We ran r2SCAN on monoclinic intermetallic Pd3Cu5Au3 (space group No. 8) and found that its calculated band gap is 0.00 eV.
When the a-Sc0.6Ga0.4O1.5–WSe2 monolayer interface is calculated with r²SCAN with hybrid band edges (remark: a learned potential made the glass; this method failed its lab check), the electron barrier is 1.123 eV and the hole barrier is 2.538 eV.
We ran r²SCAN+rVV10 on MnIn2SeS3 (space group P1) and found that its field gradient Vzz (Mn) is 1.27 ×10²¹ V/m², its field gradient's asymmetry (Mn) is 0.27, its quadrupole coupling size (Mn) is 10.1 MHz, its highest NQR line (Mn) is 3.00 MHz, its field gradient Vzz (Se) is -19.5 ×10²¹ V/m² and its field gradient's asymmetry (Se) is 0.46.
When ScTi4N4 (space group I4/m) is calculated with r2SCAN, the spin polarisation of the current, negative for the minority spin is 0.00 %, the lowest plasma frequency of any direction is 3.02 eV, the highest plasma frequency of any direction is 4.84 eV, the resistivity times mean free path is 17.0 10⁻¹⁶ Ω m², the resistivity times mean free path, along the best axis is 11.2 10⁻¹⁶ Ω m² and the resistivity times mean free path, along the worst axis is 23.0 10⁻¹⁶ Ω m².